DFT results

When K2AgMnBr6 in C2/m (FM spin arrangement) is calculated with HSE06, the highest spin magnetic moment among all atomic sites is 4.261 μ_B.

When ordered Mg0.25Cd0.5Zn0.25Se(001) in I-4 (terminated by a half-occupied layer of CdZn, with 2 Se beneath, from the bulk band edges) is calculated with HSE06, the E_vac − E_CBM is 4.52 eV.

When La3ZnN in R-3c is calculated with r2SCAN+rVV10, the interband imaginary permittivity ε″ at 3 eV is 6.9 and the interband imaginary permittivity ε″ at 5 eV is 5.6.

When HfTa8Nb2 in C2/m is calculated with r2SCAN, the incompressibility is 182 GPa.